Computed values

Q: What does PBEsol+DMFT at 600 K, paramagnetic give for As2MgMn2O2Sr2 (I4/mmm) (double counting: following, kelvin: 600)?
A: The paramagnetic DFT+DMFT gap is 1.1 eV, the maximum single-axis long-lived local moment of the paramagnetic phase from DMFT is 4.5 Bohr magnetons and the largest unscreened (instantaneous) local moment along one axis within DMFT is 4.60 Bohr magnetons.

Q: What does DFT-r2SCAN give for VOsP (Pnma) (no spin)?
A: The shear modulus μ is 88 GPa and the Young's modulus E is 238 GPa.

Task: estimate the DFT-r2SCAN result for Nb2Sn (Cmcm).
Answer: volume per atom 19.3 Å³/atom

Task: estimate the DFT-HSE06 result for CsKO (P4/nmm).
Answer: calculated band gap 2.86 eV

Task: estimate the PBE0 result for BrFYb (P4/nmm).
Answer: magnetization M 0.00 μB/atom

Task: estimate the r²SCAN+rVV10 result for HTeY (P-6m2).
Answer: bulk elastic modulus 75 GPa

Task: estimate the PBE+D3(BJ) result for a sheet of VSe2 (P-3m1) (1 layer) (remark: not the ground state).
Answer: cleavage energy E_cl 0.60 J m⁻²

Q: What does DFT-r2SCAN give for Al5CuSe8 (F-43m)?
A: The high-frequency dielectric constant ε_∞ (r2SCAN) is 7.40.

Q: What does G0W0 from r²SCAN give for NaBaPdH3 (P63/mmc)?
A: The minimum direct gap from r²SCAN-based G₀W₀ is 3.02 eV and the direct QP gap minus fundamental QP gap (G_0W_0 from r2SCAN) is 0.36 eV.

Task: estimate the DFT-PBEsol result for Al2Sn (Fm-3m).
Answer: volume per atom 24.1 Å³/atom

Task: estimate the DFT-r2SCAN result for Tl4MoO5 (Cc).
Answer: volume per atom 23.5 Å³/atom

Q: What does DFT-HSE06 give for AlAs4CuSi2 (I-42m)?
A: The formation energy from the elements is -0.21 eV/atom.